Computed values

RbFeGaF6 [P312], neutral O interstitial, 27-atom cell by DFT (r2SCAN) -> displacement d_max of the most displaced host atom 2.660 angstrom
Mg3CuAl3Ge2 [P31m], neutral Mg interstitial, 27-atom cell by DFT (r2SCAN) -> displacement d_max of the most displaced host atom 2.643 angstrom
tetragonal Y5Sc3 [P4mm], neutral Y_i center, 32-atom cell by DFT (r2SCAN) -> displacement d_max of the most displaced host atom 2.390 angstrom
orthorhombic Mg4La2PdAu [Amm2], neutral N_i center, 32-atom cell by DFT (r2SCAN) -> displacement d_max of the most displaced host atom 0.437 angstrom
rhombohedral InGa5P6 [R3], neutral P_i center, 24-atom cell by DFT (r2SCAN) -> displacement d_max of the most displaced host atom 1.393 angstrom
triclinic ordered PtS0.5Se0.75Te0.75 [P1], neutral S_i center, 24-atom cell by r2SCAN+D3(BJ) -> displacement d_max of the most displaced host atom 0.754 angstrom
monoclinic Sr3Ga3Al2 [P2_1/m], neutral Sr_i center, 32-atom cell by DFT (r2SCAN) -> displacement d_max of the most displaced host atom 0.605 angstrom
hexagonal RbTe [P-62m], neutral H_i center, 36-atom cell by DFT (r2SCAN) -> displacement d_max of the most displaced host atom 0.819 angstrom